DFT results

GeTe [Pca21] by r2SCAN+D4 -> barrier height for layer gliding 1.07 meV/Å²
ZrTe2 [P-3c1] by r2SCAN+D4 -> barrier height for layer gliding 0.24 meV/Å², sliding energy barrier (higher value if there are two interlayer gaps) 0.24 meV/Å²
Gd2C [R-3m] by r2SCAN+rVV10 -> barrier height for layer gliding 1.91 meV/Å², sliding energy barrier (higher value if there are two interlayer gaps) 1.91 meV/Å²
Y2S3 [R-3m] by r2SCAN+rVV10 -> barrier height for layer gliding 1.43 meV/Å²
BN [P-62c] by r2SCAN+D4 -> barrier height for layer gliding 0.02 meV/Å², sliding energy barrier (higher value if there are two interlayer gaps) 0.02 meV/Å²
Cs2Th2As3 [R-3m] by r2SCAN+rVV10 -> barrier height for layer gliding 0.03 meV/Å², sliding energy barrier (higher value if there are two interlayer gaps) 0.03 meV/Å²
Ba2N [P-3m1] by r2SCAN+rVV10 -> barrier height for layer gliding 0.15 meV/Å², sliding energy barrier (higher value if there are two interlayer gaps) 0.15 meV/Å²
In3Se4 [R-3m] by optB86b-vdW -> barrier height for layer gliding 1.81 meV/Å², sliding energy barrier (higher value if there are two interlayer gaps) 1.81 meV/Å²
4Hb-TaSe2 by r2SCAN+rVV10 -> barrier height for layer gliding 2.35 meV/Å², sliding energy barrier (higher value if there are two interlayer gaps) 2.35 meV/Å²
GaAlS3 [Cmc21] by r2SCAN+rVV10 -> barrier height for layer gliding 3.61 meV/Å², sliding energy barrier (higher value if there are two interlayer gaps) 3.61 meV/Å²
MnTi3Se8 [R-3m] by r2SCAN+rVV10 -> barrier height for layer gliding 2.52 meV/Å², sliding energy barrier (higher value if there are two interlayer gaps) 2.52 meV/Å²
Ge2As2Te5 [P-3m1] by r2SCAN+D4 -> barrier height for layer gliding 1.74 meV/Å²
BiGeSe2I [R3m] by r2SCAN+D4 -> barrier height for layer gliding 1.25 meV/Å²
ordered GeSe0.75S0.25 [P-1] by r2SCAN+D4 -> barrier height for layer gliding 5.30 meV/Å²